a-Si17.6La7.4Ti6.7Al3.5O64.9 / r²SCAN+rVV10 (remark: a learned potential made the glass) / harmonic heat capacity (100 K): 0.221 J/(g K) / harmonic heat capacity (150 K): 0.334 J/(g K) / harmonic heat capacity (200 K): 0.425 J/(g K) / harmonic heat capacity (250 K): 0.498 J/(g K) / harmonic heat capacity (300 K): 0.557 J/(g K) / harmonic heat capacity (400 K): 0.642 J/(g K)
amorphous germanium-sulfur (44 at.% Ge and 56 at.% S) / r²SCAN+rVV10 (remark: a learned potential made the glass) / harmonic heat capacity (500 K): 0.481 J/(g K) / harmonic heat capacity (600 K): 0.486 J/(g K)
amorphous germanium-tellurium-sulfur (5 at.% Ge, 45 at.% Te and 50 at.% S) / r²SCAN+rVV10 (remark: a learned potential made the glass) / harmonic heat capacity (100 K): 0.217 J/(g K) / harmonic heat capacity (150 K): 0.257 J/(g K) / harmonic heat capacity (200 K): 0.279 J/(g K) / harmonic heat capacity (250 K): 0.293 J/(g K) / harmonic heat capacity (300 K): 0.301 J/(g K) / harmonic heat capacity (400 K): 0.310 J/(g K)
a-Ta16.5Ti11Hf3.1O69.4 / r²SCAN+rVV10 (remark: a learned potential made the glass) / harmonic heat capacity (100 K): 0.145 J/(g K) / harmonic heat capacity (150 K): 0.219 J/(g K) / harmonic heat capacity (200 K): 0.277 J/(g K) / harmonic heat capacity (250 K): 0.321 J/(g K) / harmonic heat capacity (300 K): 0.354 J/(g K) / harmonic heat capacity (400 K): 0.398 J/(g K)
a-Al27.7B9.9Zr2O60.4 / r²SCAN+rVV10 (remark: a learned potential made the glass) / harmonic heat capacity (500 K): 0.998 J/(g K) / harmonic heat capacity (600 K): 1.06 J/(g K)
amorphous Ti67Si21Hf12 oxide / r²SCAN+rVV10 (remark: a learned potential made the glass) / harmonic heat capacity (100 K): 0.207 J/(g K) / harmonic heat capacity (150 K): 0.332 J/(g K) / harmonic heat capacity (200 K): 0.433 J/(g K) / harmonic heat capacity (250 K): 0.511 J/(g K) / harmonic heat capacity (300 K): 0.571 J/(g K) / harmonic heat capacity (400 K): 0.653 J/(g K)
iron-cobalt-tantalum-boron metallic glass (63 at.% Fe, 13 at.% Co, 10 at.% Ta and 14 at.% B) / r²SCAN (remark: a learned potential made the glass) / harmonic heat capacity (100 K): 0.197 J/(g K) / harmonic heat capacity (150 K): 0.270 J/(g K) / harmonic heat capacity (200 K): 0.311 J/(g K) / harmonic heat capacity (250 K): 0.335 J/(g K) / harmonic heat capacity (300 K): 0.351 J/(g K) / harmonic heat capacity (400 K): 0.369 J/(g K)
iron-zirconium-boron metallic glass (76 at.% Fe, 10 at.% Zr and 14 at.% B) / r²SCAN (remark: a learned potential made the glass) / harmonic heat capacity (500 K): 0.448 J/(g K) / harmonic heat capacity (600 K): 0.455 J/(g K)